We ran HSE06, on the structure from r²SCAN on BeCdZn₂P₄ (space group #4) and found that its electronic permittivity in HSE06 is 12.29.